First-principles data

When In4 Mg2 Ti1 (I4/mmm) is calculated with linear response in r²SCAN, the total EPC strength is 0.28.

We ran linear response in r²SCAN on CsCl-type RuSi and found that its total EPC strength is 0.15.

When Li1 N2 (R3̄m) (spin-orbit: if heavy) is calculated with linear response in r²SCAN, the total EPC strength is 0.59.

When Sr2ZnGeSi2 (Pmm2) (spin-orbit: if heavy) is calculated with linear response in r²SCAN, the total EPC strength is 0.55.

We ran linear response in r²SCAN on Ti3ON (R-3) (spin-orbit: if heavy) and found that its total EPC strength is 0.67.

When orthorhombic CuS (Cmcm) is calculated with linear response in r²SCAN, the total EPC strength is 0.35.

We ran linear response in r²SCAN on As3 B4 Si1 (P4̄3m) (spin-orbit: if heavy) and found that its total EPC strength is 0.41.

We ran linear response in PBEsol on Ba1 Ga6 Pd1 (P4/mmm) and found that its total EPC strength is 0.45.